DFT results

Formula; Space group; System; Functional; Remark; Result
cubic Fe₂NiGa; F4̄3m; -; WC; -; "density of states within about 0.4 eV of the Fermi energy 0.679 states/eV per atom; spin polarisation near the Fermi level -23.16 %; maximum site-projected spin moment 2.573 Bohr magnetons"
In4As3P; Pmm2; -; r²SCAN+rVV10 and r²SCAN; -; "conduction-band Fröhlich electron–phonon coupling constant 0.053; polaron binding energy for electrons 1.7 meV; hole polaron coupling constant (Froehlich alpha) 0.202; hole polaron binding energy 6.6 meV; average longitudinal optical (LO) phonon energy 32 meV"
film of trigonal hafnium disulfide (0001) on orthorhombic magnesium silicon nitride (100); -; -; r²SCAN+rVV10; -; "work of separation 0.596 J/m2; minimum distance across the interface d_min 1.97 angstrom; dipole-induced potential shift at the interface 0.928 eV"
Hg0.5Zn0.5S0.625Te0.375/Zn0.5Mg0.5Se0.8125Te0.1875 on InP(001); -; -; HSE06 + spin-orbit coupling; -; "ΔEc (Zn₀.₅Mg₀.₅Se₀.₈₁₂₅Te₀.₁₈₇₅ relative to Hg₀.₅Zn₀.₅S₀.₆₂₅Te₀.₃₇₅) 1.054 eV; ΔEv (Hg₀.₅Zn₀.₅S₀.₆₂₅Te₀.₃₇₅ relative to Zn₀.₅Mg₀.₅Se₀.₈₁₂₅Te₀.₁₈₇₅) 0.569 eV; calculated Eg(Hg₀.₅Zn₀.₅S₀.₆₂₅Te₀.₃₇₅) 0.884 eV; calculated Eg(Zn₀.₅Mg₀.₅Se₀.₈₁₂₅Te₀.₁₈₇₅) 2.508 eV"
cubic Fe₁₁Co₂Pt₃; Pm3̄m; -; r²SCAN; -; formation energy -0.2 eV per atom
YAG (Y3Al5O12); Ia-3d; -; r²SCAN+D3; the highest polar mode's; TO phonon wavenumber at the Brillouin zone centre 799 cm^-1
rhombohedral ordered ZnSe₀.₅S₀.₅; R3m; N at the Se position, in the growth that favours it most; r²SCAN with HSE06 band edges; -; "defect formation energy at the valence band maximum (q = +1) 3.38 eV; defect formation energy at the valence band maximum (q = 0) 2.67 eV; defect formation energy at the valence band maximum (q = -1) 2.77 eV"
Zr3TiN4; Cmmm; neutral N vacancy (next to 2 Ti and 4 Zr), 32-atom cell, from the pure elements; r²SCAN; -; E_f 3.2 eV